* melt-quenched amorphous As13Se87 (at.%): r2SCAN+rVV10 (remark: a learned potential made the glass) harmonic phonon specific heat at 500 K 0.312 kJ/(kg K), harmonic phonon specific heat at 600 K 0.314 kJ/(kg K)
* melt-quenched amorphous Si0.72Y0.21Al0.07O0.744N0.744: r2SCAN+rVV10 (remark: a learned potential made the glass) harmonic phonon specific heat at 500 K 0.790 kJ/(kg K), harmonic phonon specific heat at 600 K 0.839 kJ/(kg K)
* a-W76Al24 (at.%): r2SCAN (remark: a learned potential made the glass; some cells are partly ordered) harmonic phonon specific heat at 500 K 0.166 kJ/(kg K), harmonic phonon specific heat at 600 K 0.167 kJ/(kg K)
* amorphous Al54La46 oxynitride with 14% N: r2SCAN+rVV10 (remark: a learned potential made the glass) harmonic phonon specific heat at 100 K 0.184 kJ/(kg K), harmonic phonon specific heat at 150 K 0.273 kJ/(kg K), harmonic phonon specific heat at 200 K 0.343 kJ/(kg K), harmonic phonon specific heat at 250 K 0.397 kJ/(kg K), harmonic phonon specific heat at 300 K 0.438 kJ/(kg K), harmonic phonon specific heat at 400 K 0.492 kJ/(kg K)